TM predicts that ZrCuSn [P-6m2] has an E_form of -0.5 eV/atom. SevenNet-l3i5 (machine-learned potential) gives L10 NbIr an E_form of -0.5 eV/atom. r2SCAN gives orthorhombic Mg2RhP [Amm2, no. 38] an E_form of -0.6 eV/atom. r2SCAN gives tetragonal Ba4Zr3O10 [I4/mmm, no. 139] an E_form of -3.6 eV/atom.